Mo5Co (C2/m) by r²SCAN => average distance from the Co site to its 12 nearest neighbors 2.688 angstrom